[r2SCAN with HSE06 band edges] SrAl2Sb2O7 (R32, no. 155), F at the O position, 3b lattice site, (x, y, z) = (0, 0, 0.5), growth limit where this defect forms most easily (remark: further charges may be stable): defect formation enthalpy with the Fermi energy at midgap = 1.09 eV
[r2SCAN with HSE06 band edges] PdSeO4 (C2/c, no. 15), N at the O position, 8f (0.02, 0.23, 0.08), at equilibrium with the competing phases the host would decompose into: defect formation enthalpy with the Fermi energy at midgap = 3.64 eV
[r2SCAN with HSE06 band edges] Mg2Ti3O8 (P63mc, no. 186), Cl at the O position, 6c site at fractional coordinates (0.16, 0.84, 0.27), growth optimized for forming this defect (remark: further charges may be stable): defect formation enthalpy with the Fermi energy at midgap = -0.44 eV
[r2SCAN with HSE06 band edges] alpha-GaN, Ti interstitial, Δμ at the growth limit of lowest defect ΔHf (remark: further charges may be stable): defect formation enthalpy with the Fermi energy at midgap = 6.31 eV
[r2SCAN with HSE06 band edges] kyanite (Al2SiO5), B at the Si position, Wyckoff 2i, x = 0.21, y = 0.7, z = 0.07, growth conditions giving the defect its lowest formation energy (remark: further charges may be stable): defect formation enthalpy with the Fermi energy at midgap = 0.50 eV
[r2SCAN with HSE06 band edges] MoO3 (Pna21, no. 33), H interstitial, Δμ at the growth limit of lowest defect ΔHf: defect formation enthalpy with the Fermi energy at midgap = -0.62 eV
[r2SCAN+rVV10 with HSE06 band edges] HgIn4P4S (R3m, no. 160), La at the Hg position, Δμ at the growth limit of lowest defect ΔHf: defect formation enthalpy with the Fermi energy at midgap = 1.32 eV
[r2SCAN with HSE06 band edges] SrMg3TiN4 (I41/a, no. 88), vacant N site, 16f site at (0.08, 0.08, 0.69), most favorable growth conditions for the defect: defect formation enthalpy with the Fermi energy at midgap = 0.88 eV
[r2SCAN with HSE06 band edges] ZnAlPSe (R3m, no. 160), H interstitial, Δμ at the growth limit of lowest defect ΔHf: defect formation enthalpy with the Fermi energy at midgap = 2.29 eV
[r2SCAN with HSE06 band edges] Nb2O5 (P1, no. 1), Li interstitial, Δμ at the growth limit of lowest defect ΔHf: defect formation enthalpy with the Fermi energy at midgap = -1.20 eV
[r2SCAN with HSE06 band edges] CuCdGaS3 (Cm), Mg on Ga's site, in the growth that favours it most: defect formation enthalpy with the Fermi energy at midgap = 0.14 eV
[r2SCAN+rVV10 with HSE06 band edges] CdAlSbS (R3m, no. 160), Al antisite on the Cd site, Δμ at the growth limit of lowest defect ΔHf: defect formation enthalpy with the Fermi energy at midgap = 0.35 eV
[r2SCAN+rVV10 with HSE06 band edges] Cd4TeSe2S (I-42m, no. 121), vacant Se site, Δμ at the growth limit of lowest defect ΔHf (remark: further charges may be stable): defect formation enthalpy with the Fermi energy at midgap = 1.29 eV
[r2SCAN with HSE06 band edges] ZrP2S6 (P42/m, no. 84), Se at the S position, lattice site 4j, frac. coords. 0.18 0.84 0, grown under conditions where the defect forms most readily: defect formation enthalpy with the Fermi energy at midgap = -0.02 eV
[r2SCAN with HSE06 band edges] BaSc2Si3O10 (P21/m, no. 11), Sm at the Sc position, Δμ at the growth limit of lowest defect ΔHf: defect formation enthalpy with the Fermi energy at midgap = 0.20 eV
[r2SCAN with HSE06 band edges] AgCu2PS4 (I-42m), Cu vacancy, in the growth that favours it most: defect formation enthalpy with the Fermi energy at midgap = -0.60 eV